DFT results

Formula, Symmetry, Method, Average nearest-neighbor distance for boron atoms [Å]
GaBAl6N4As4, #1, r2SCAN meta-GGA, 1.589